Calculated properties

When MnCu3Te4 [P-43m] is calculated with DFT-HSE06 (remark: other calculations of this phase find no net moment), the magnetic moment is 2.54 μB/formula unit.